| Formula | Symmetry | System | Method | Result |
|---|---|---|---|---|
| silver indium ditelluride | I-42d | - | phonons at Γ and the response to a field (r2SCAN+rVV10) | static dielectric constant εs (AMSET input) 12.1; effective polar-mode energy Epo 20 meV |
| FrAuSiS3 | C2/m | at 600 K | r2SCAN+rVV10 | phonon frequency at which cumulative κ_lat reaches 50% of the total 24 cm-1; phonon frequency at which cumulative κ_lat reaches 90% of the total 277 cm-1 |